TlCaF3 in R3c / r2SCAN / total spin moment 0.00 μB per formula unit
SbAsS$_{3}$ in Pnma, orthorhombic / r2SCAN+rVV10 / total spin moment 0.00 μB per formula unit
In$_{3}$CuP$_{2}$S$_{2}$ in P$\bar{4}$m2, tetragonal / r2SCAN+rVV10 / total spin moment 0.00 μB per formula unit
Zn$_{3}$PdZr$_{4}$ in P4/mmm, tetragonal / r2SCAN / total spin moment 0.79 μB per formula unit
Ni$_{6}$UGe$_{6}$ in P6/mmm, hexagonal / PBEsol (remark: another spin order may be lower) / total spin moment 2.51 μB per formula unit
TcY$_{3}$O$_{7}$ in Amm2, orthorhombic / r2SCAN / total spin moment 0.00 μB per formula unit
Zn4ScTe6 in C2/m / r2SCAN+rVV10 / total spin moment 0.00 μB per formula unit
Ga$_{3}$Ir$_{4}$Mn in R$\bar{3}$m, rhombohedral / r2SCAN (remark: the magnetic order is undecided) / total spin moment 0.00 μB per formula unit
Co$_{5}$Zr in F$\bar{4}$3m, cubic / PBEsol / total spin moment 6.45 μB per formula unit
PtHgCuO$_{4}$ in Imma, orthorhombic / r2SCAN+U / total spin moment 0.00 μB per formula unit
PdCdSb in F-43m / r2SCAN+rVV10 / total spin moment 0.00 μB per formula unit
Rb$_{3}$I$_{2}$ in R$\bar{3}$m, rhombohedral / r2SCAN+rVV10 / total spin moment 0.00 μB per formula unit
CuMnBiSe3 in P21/m / HSE06 (remark: not the ground state) / total spin moment 5.00 μB per formula unit
MnCo3Pt2Ni2 in P-4m2 / LDA (remark: another spin order may be lower) / total spin moment 9.00 μB per formula unit
Ti$_{3}$LiO$_{6}$ in C2/m, monoclinic / r2SCAN (remark: the magnetic order is undecided) / total spin moment 0.42 μB per formula unit
CsTlB$_{2}$F$_{8}$ in I$\bar{4}$m2, tetragonal / PBE / total spin moment 0.00 μB per formula unit